DFT results

DFT-r2SCAN predicts that Pd14GaGe [Amm2] has a calculated band gap of 0.0 eV.
WC gives Co1 Cu1 Ni2 [P4/mmm, No. 123] a total magnetic moment per atom of 0.7 μB/atom.
vdW-DF3-opt2 gives CaMgSi (calcium magnesium silicide) [Pnma, No. 62] a vL of 6.91 km/s, a transverse elastic wave velocity of 4.29 km/s and a ΘD of 499 K.
DFT-HSE06 gives Co1 Ni2 O6 Ta1 [R3, No. 146] a largest local spin magnetic moment μ_spin of 3.133 μ_B.
DFT-r2SCAN predicts that Ir1 Ni2 [C2/m, No. 12] has a heat of formation of 0.0 eV/atom.
DFT-r2SCAN predicts that Ag1 Ni1 Sr1 Zn2 [Cmcm, No. 63] (remark: without LO-TO splitting) has an ω_max(Γ) of 217 cm-1.
When Cr2N (P-31m) is measured, a = 4.805, c = 4.479 Å (hexagonal close-packed, N superlattice, N-rich end of homogeneity range). BLYP predicts that Cr2N (dichromium nitride) [P-31m, No. 162] has an a-axis lattice constant of 4.852 angstrom and a cell length c of 4.535 angstrom.
DFT-r2SCAN gives the (10-1) facet of Bi1 Cs4 Sb3 [P2_1, No. 4] a surface energy of 0.1 J m-2.
DFT-r2SCAN gives F2 O4 Rb5 Tc1 [Amm2, No. 38] a F 2p orbital occupancy per atom of 5.8 and a normalized first moment of the occupied F 2p projected density of states about the VBM of -4.82 eV.
EAM (force field) predicts that Ti2 W7 [P-3m1, No. 164] has a lowest zone-center optical phonon frequency (negative if imaginary) of 93.97 cm-1.
r²SCAN + spin-orbit coupling gives Al2 Fe5 V1 [I4/mmm, No. 139] an orbital moment μL of V for spins parallel to the c axis of -0.021 μ_B and a V orbital moment for magnetization along the a axis of -0.018 μ_B.
DFT-r2SCAN gives Ge1 Sn1 Sr1 Zn2 [I4mm, No. 107] a σ_abs/V for a small spherical nanoparticle in water at λ = 400–700 nm of 10 μm²/μm³ and a σ_abs/V for a small spherical nanoparticle in water at λ = 700–1350 nm of 4.7 μm²/μm³.